{"formula": "ThIrSb", "sg": "F-43m", "xc": "DFT-PBE", "mass density [g/cm^3]": 11.76, "decomposition energy (negative if stable) [meV per atom]": -24, "cohesive energy per atom [eV atom⁻¹]": 6.35}
{"formula": "fluorite-type SrCl2", "sg": "Fm-3m", "case": "at 1.5 GPa", "xc": "DFT (LDA)", "bulk modulus K [GPa]": 51, "expt.": "SrCl2 (fluorite, Fm-3m) at ambient pressure: bulk modulus 32.83 GPa (300 K, isothermal, from single-crystal constants, pulse ultrasonic elastic constants)"}